Simulation summary

GaPdSi (#216); DFT (LDA); unit cell volume 192.0 Å³; number of formula units Z 4
KF2 (#166); DFT (LDA); unit cell volume (hexagonal axes, 18 atoms) 337.4 Å³; volume per atom 18.74 Å³